According to DFT-r2SCAN, Mg4ZnGa intermetallic (No. 97) has a unit cell volume of 238.4 Å³ and a number of formula units Z of 2.
At the vdW-DF level, rock-salt HfN (Fm-3m) shows a unit cell volume of 96.65 Å³, a number of atoms in the cell of 8 and a volume per atom of 12.08 Å³.
According to DFT-r2SCAN, barium yttrium hafnium oxide (Ba3YHf2O9) (No. 164) has a unit cell volume of 231.6 Å³, a number of formula units Z of 1 and a volume per atom of 15.44 Å³.
According to DFT-PBEsol, V2ZnAl intermetallic (No. 123) has a unit cell volume of 54.09 Å³ and a number of formula units Z of 1.
At the DFT-HSE06 level, Hg4MgS3Te2 (No. 160) shows a unit cell volume (hexagonal axes) of 875.5 Å³ and a number of formula units Z of 3.
According to DFT-r2SCAN, magnesium aluminum phosphide (MgAl2P2) (No. 194) has a unit cell volume (Z = 2) of 194.1 Å³.
According to DFT-PBEsol, TiSnS4 (Pc) has a unit cell volume of 228.0 Å³ and a number of atoms in the cell of 12.
According to MACE-MPA-0 (machine-learned potential), cesium rubidium palladium hydride (Cs3RbPd2H4) (No. 38) has a unit cell volume of 536.7 Å³, a number of atoms in the cell of 20 and a volume per atom of 26.84 Å³.
At the OFR2 level, MoPt3 intermetallic (No. 194) shows a unit cell volume of 120.7 Å³ and a number of atoms in the cell of 8.
At the DFT-r2SCAN level, Be2Ga5Si2BAs10 (I-4) shows a unit cell volume (Z = 4) of 1612 Å³.
According to DFT-r2SCAN, Sc2Mg3Co3 intermetallic (No. 166) has a unit cell volume (hexagonal axes, 24 atoms) of 404.9 Å³.
At the DFT-PBEsol level, SiGe3 (No. 115) shows a unit cell volume of 88.02 Å³, a number of formula units Z of 1 and a volume per atom of 22.01 Å³.
According to PET-OMAD-S (machine-learned potential), aluminum niobium carbide (Al4Nb3C6) (No. 166) has a unit cell volume (hexagonal axes, Z = 3) of 436.5 Å³.
According to r2SCAN+rVV10, potassium triiodide (No. 62) has a unit cell volume (16 atoms) of 650.1 Å³.
At the DFT (LDA) level, hexachlorobenzene (C6Cl6) shows a unit cell volume (Z = 2) of 414.0 Å³.
At the DFT-r2SCAN level, niobium aluminum carbide (Nb3AlC) (No. 63) shows a unit cell volume of 300.5 Å³ and a number of atoms in the cell of 20.
According to DFT (LDA), MgCd2SeTe2 (P3m1) has a unit cell volume of 183.4 Å³, a number of atoms in the cell of 6 and a volume per atom of 30.57 Å³.
At the DFT-r2SCAN level, Cr3KSe2S3 (No. 12) shows a unit cell volume of 738.7 Å³, a number of formula units Z of 4 and a volume per atom of 20.52 Å³.
According to DFT-PBEsol, potassium nickel selenide (KNi2Se2) (No. 139) has a unit cell volume (10 atoms) of 192.4 Å³.
According to r2SCAN+rVV10, PtSbAs (No. 31) has a unit cell volume (Z = 2) of 126.0 Å³.
At the DFT-PBEsol level, cadmium mercury selenide (CdHg4Se5) (No. 82) shows a unit cell volume of 573.9 Å³ and a number of atoms in the cell of 20.
According to DFT-PBEsol, calcium cobalt phosphide (CaCo2P2) (No. 139) has a unit cell volume (Z = 2) of 136.0 Å³.
According to DFT-r2SCAN, barium hafnium oxide (Ba2Hf7O16) (No. 148) has a unit cell volume (hexagonal axes, 75 atoms) of 969.8 Å³.
At the PET-OMAD-S (machine-learned potential) level, CuY (Pm-3m) shows a unit cell volume (Z = 1) of 40.14 Å³.
According to DFT-r2SCAN, lithium calcium hafnium nitride (Li2Ca4Hf9N14) (No. 164) has a unit cell volume of 348.6 Å³ and a number of formula units Z of 1.
At the DFT-r2SCAN level, Hf5AlLa3Se3S10 (No. 12) shows a unit cell volume (Z = 4) of 2120 Å³.
According to SG4, orthorhombic magnesium metasilicate perovskite has a unit cell volume (20 atoms) of 163.1 Å³.
According to DFT-PBEsol, Zn3MgS3Te (No. 156) has a unit cell volume (16 atoms) of 355.0 Å³.
At the AM05 level, MgZn4S3Se2 (R3m) shows a unit cell volume (hexagonal axes) of 655.6 Å³ and a number of atoms in the cell of 30.
At the MACE-MPA-0 (machine-learned potential) level, ScU3Cu8Si8 (I4mm) shows a unit cell volume of 623.4 Å³ and a number of atoms in the cell of 40.
According to r2SCAN+rVV10, lanthanum sesquicarbide (No. 139) has a unit cell volume of 167.7 Å³ and a number of atoms in the cell of 10.
At the SCAN level, AlGa3P2AsSb (Pmm2) shows a unit cell volume of 182.2 Å³ and a number of atoms in the cell of 8.